LiPd(IO3)4 (#2); r2SCAN+rVV10; Li-site Vzz 0.067 ×10²¹ V/m²; ηQ(Li) 0.48; magnitude of the Li quadrupole coupling constant 0.065 MHz; highest-frequency Li NQR line 0.034 MHz